{"compound": "a-Ga2O3–In2O3–ZnO–Al2O3 (61.5 mol% Ga2O3, 16.5 mol% In2O3, 16.5 mol% ZnO, 5.5 mol% Al2O3)", "method": "r²SCAN+rVV10", "remark": "a learned potential made the glass", "electronic dielectric constant": 3.71, "static dielectric constant": 12.2}
{"compound": "a-Hf0.52Sr0.39Y0.09O1.41N0.11", "method": "r²SCAN+rVV10", "remark": "a learned potential made the glass", "electronic dielectric constant": 3.91, "static dielectric constant": 16.3}
{"compound": "a-ZrO2–SrO (61 mol% ZrO2, 39 mol% SrO)", "method": "r²SCAN+rVV10", "remark": "a learned potential made the glass", "electronic dielectric constant": 3.92, "static dielectric constant": 19.2}
{"compound": "amorphous Ga70Ge30 oxide", "method": "r²SCAN+rVV10", "remark": "a learned potential made the glass", "electronic dielectric constant": 3.39, "static dielectric constant": 10.7}
{"compound": "a-ZrO2–Ta2O5–Y2O3 (69.3 mol% ZrO2, 22.9 mol% Ta2O5, 7.8 mol% Y2O3)", "method": "r²SCAN+rVV10", "remark": "a learned potential made the glass", "electronic dielectric constant": 4.43, "static dielectric constant": 20.2}
{"compound": "a-Al2O3–HfO2–ZrO2 (37 mol% Al2O3, 43.8 mol% HfO2, 19.2 mol% ZrO2)", "method": "r²SCAN+rVV10", "remark": "a learned potential made the glass", "electronic dielectric constant": 3.62, "static dielectric constant": 15.5}
{"compound": "a-Al0.51Si0.49O0.93N0.54", "method": "r²SCAN+rVV10", "remark": "a learned potential made the glass", "electronic dielectric constant": 3.15, "static dielectric constant": 7.84}
{"compound": "amorphous Ta60Ba20La10Si10 oxide", "method": "r²SCAN+rVV10", "remark": "a learned potential made the glass", "electronic dielectric constant": 3.83, "static dielectric constant": 16.7}
{"compound": "a-Ge9Sb29Te62 (at.%)", "method": "r²SCAN+rVV10", "remark": "a learned potential made the glass", "electronic dielectric constant": 18.4, "static dielectric constant": 42.5}
{"compound": "amorphous Si66Al34 oxynitride with 45% N", "method": "r²SCAN+rVV10", "remark": "a learned potential made the glass", "electronic dielectric constant": 3.21, "static dielectric constant": 7.60}